Computed values

When CrAs2 [P63/mmc] is calculated with GGA-PBEsol, the lowest ω$_{opt}$(Γ) (< 0 if imaginary) is 66.52 cm-1.
We ran r²SCAN on Co2 Ho1 In1 [Pmma] and found that its Ho 5d projected DOS at the Fermi level (states/eV per Ho atom) is 0.52, its Co 3d projected DOS at the Fermi level (states/eV per Co atom) is 0.61, its In 5s projected DOS at the Fermi level (states/eV per In atom) is 0.021 and its In 5p projected DOS at the Fermi level (states/eV per In atom) is 0.22.
When Ca1 Ni1 P2 Pd1 [I-4m2] is calculated with PET-OMat-S (machine-learned potential), the lowest ω$_{opt}$(Γ) (< 0 if imaginary) is 93.14 cm-1.
When Zn2TeS [I-42d] is calculated with full matrix elements in PBEsol, on HSE06's bands, the electron mobility calculated with full electron–phonon matrix elements is 760 cm²/Vs.
When Ag3 Cr2 Mn1 Se6 [C2/m] is calculated with r2SCAN + SOC, the MAE per unit volume is 0.19 MJ/m³, the MAE is 0.096 meV per magnetic atom, the dimensionless magnetic hardness (κ) is 1.01, the upper limit of the energy product is 47 kJ/m³ and the magnetization due to electron spin is 0.49 T.
When IrTe2Cl [R3m] is calculated with r2SCAN+rVV10, the mean net atomic charge of Ir from Bader analysis is -0.40 e, the mean net atomic charge of Te from Bader analysis is 0.44 e and the mean net atomic charge of Cl from Bader analysis is -0.48 e.
We ran HSE06 + SOC on electrons in BaMgZn2F8 [P-1] and found that its S at carrier concentration 1e+18 cm⁻³ and T = 300 K is -416 μV/K, its S at carrier concentration 1e+19 cm⁻³ and T = 300 K is -224 μV/K and its S at carrier concentration 1e+20 cm⁻³ and T = 300 K is -74 μV/K.
When Ca1 In1 Rh2 [Fm-3m] is calculated with r²SCAN, the Ca–Rh nearest-neighbor distance is 2.84 Å and the Rh–In nearest-neighbor distance is 2.84 Å.